{"compound": "CuGaSe2", "space_group": "P4/mmm", "method": "PET-MAD-S 1.6 (machine-learned potential)", "cell volume [Å³]": 72.88, "number of atoms in the cell": 4}
{"compound": "Hg3S2Se", "space_group": "No. 36", "method": "SevenNet-l3i5 (machine-learned potential)", "unit-cell volume [Å³]": 679.0, "number of atoms in the cell": 24}
{"compound": "NaSbZn", "space_group": "No. 62", "method": "r2SCAN", "unit-cell volume (Z = 4) [Å³]": 280.4}
{"compound": "Fe2Ni7", "space_group": "P-31m", "method": "r2SCAN", "cell volume (Z = 1) [Å³]": 97.34}
{"compound": "Mg2ZnO3", "space_group": "P-3m1", "method": "r2SCAN", "cell volume (Z = 1) [Å³]": 56.44, "volume per atom [Å³]": 9.406}
{"compound": "AlB2-type B2Zr", "method": "PET-OMat-S (machine-learned potential)", "unit cell volume (3 atoms) [Å³]": 30.89, "volume per atom [Å³]": 10.30}
{"compound": "wurtzite ZnS", "space_group": "P63mc", "method": "PBE", "unit cell volume [Å³]": 80.93, "number of atoms in the cell": 4}
{"compound": "AlGaIn2P2Sb2", "space_group": "No. 1", "method": "r2SCAN", "cell volume V [Å³]": 216.2, "number of formula units Z": 1}